DFT results

When MgFe2O4 [P4122] is calculated with r2SCAN+U, the valence band effective density of states N_v at 300 K is 2.1e+20 cm^-3, the separation of the two highest valence bands in the VBM spin channel is 0.00 eV and the E_VBM − E_VBM(opposite spin) is 0.24 eV.